Simulation summary

compound; symmetry; system; theory; remark; result
TiGe2 (010) on a Nb2O5 (100) substrate, lattice match 2; -; -; r2SCAN+rVV10; this method failed a lab check: work of separation; work of separation 1.15 J/m²
C4GeMoW2; #156; -; r2SCAN-L; -; density of states within about 0.2 eV of the Fermi level 0.523 states/eV per atom
CdInPS; #160; -; r²SCAN; -; "refractive indices for light polarised (across c) 2.745; refractive indices for light polarised (along c) 2.667"
ordered CdTe0.75Se0.25; #160; Te-on-Se antisite defect, Δμ at the growth limit of lowest defect ΔHf; r2SCAN+rVV10 with HSE06 band edges; Its formation energy is below zero at every Fermi level, so either the crystal takes up this defect in bulk, or a competing phase that would limit it isn't listed; formation energy with Fermi level in mid gap -0.11 eV
B3CoMo; #63; -; r²SCAN; -; "states at the Fermi level per eV per atom of its element (Mo 4d) 0.59; states at the Fermi level per eV per atom of its element (Co 3d) 0.69; states at the Fermi level per eV per atom of its element (B 2p) 0.11"
AuCoP; #129; -; LDA; -; density of states within about 0.2 eV of the Fermi level 0.967 states/eV per atom
Ni2PtAl; P4/mmm; -; r²SCAN; -; "mean Bader basin volume (Ni) 11.8 Å³; mean Bader basin volume (Pt) 20.5 Å³; mean Bader basin volume (Al) 5.1 Å³"
Li2Mo2O8Zn; #146; -; r²SCAN; -; net magnetic moment 0.00 μB/atom
rhombohedral InSe (0001) grown on CuGaSe2 (101); -; -; r2SCAN+rVV10 with HSE06 band edges; -; "valence offset (film less substrate) -0.371 eV; conduction offset (film less substrate) -0.610 eV"
CCsO; #139; -; r²SCAN; elastically unstable; "elastic constant (C11) 44.2 GPa; elastic constant (C12) 29.5 GPa; elastic constant (C13) 10.9 GPa; elastic constant (C33) 76.7 GPa; elastic constant (C44) -4.1 GPa; elastic constant (C66) 23.5 GPa"
crystalline Mo3Rh/HfO2 gate stack; -; -; r²SCAN; "a learned potential made the glass; this method failed its lab check"; effective work function 3.968 eV
AlCuZn; #40; -; WC; -; density of states within about 0.2 eV of the Fermi level 0.144 states/eV per atom
Rh2ZnGe; P4/mmm; -; LDA; -; volume 13.1 Å³/atom
Lu4O26S4Te4; #2; -; r²SCAN; -; "bulk over shear modulus 1.13; longitudinal sound speed 3.56 km/s; transverse sound speed 2.27 km/s; mean sound speed 2.50 km/s; Debye temperature 305 K; minimum lattice thermal conductivity 0.76 W/(m K)"
F3O3TeTl3; #160; -; r²SCAN; -; calculated band gap 3.20 eV
Y5Ge3 (10-10) on a La2Hf2O7 (110) substrate; -; -; r2SCAN+rVV10; -; "shortest distance across 2.14 Å; interface dipole 0.86 eV"
LaP2Rh2; #129; -; r²SCAN; -; "share of the positive part of the expansion at 300 K that modes with a negative Grüneisen parameter cancel, by r2SCAN 0.00 %; mean linear thermal expansion at 300 K in the full quasi-harmonic approximation by r2SCAN 11.5 10⁻⁶/K"
PbGeBr4; C2; -; LDA; doubtful; calculated band gap 2.05 eV
LuMn2Si2; I4/mmm; -; r²SCAN; -; "unscreened plasma energy of free electrons 3.45 eV; least unscreened plasma energy over polarisations 3.32 eV; lowest plasmon 17.54 eV; sunlight absorbed by an opaque piece 47 %; daylight through a 10 nm film 27 %; width of hyperbolic range 0.00 eV"
CsPa2S5; #71; -; r2SCAN+rVV10; -; "magnetisation 0.056 T; spin polarisation at Fermi level 100 %"
CdMgSe6Zn4; #8; -; MACE-MPA-0 (machine-learned potential); -; volume 25.3 Å³/atom
Ga4SeS3Te2; Cm; -; PBEsol; -; formation energy -0.54 eV/atom
Ba2H7InO7; #15; -; r²SCAN; -; "field gradient Vzz (Ba) -3.54 ×10²¹ V/m²; field gradient's asymmetry (Ba) 0.99; quadrupole coupling size (Ba) 20.2 MHz; highest NQR line (Ba) 11.6 MHz; field gradient Vzz (In) -8.81 ×10²¹ V/m²; field gradient's asymmetry (In) 0.72"
O6PtRb2U; #225; -; r²SCAN; -; "energy above hull 42 meV/atom; cohesive energy 5.10 eV/atom; density 8.30 g/cm³; formation energy with spin-orbit coupling -2.176 eV/atom"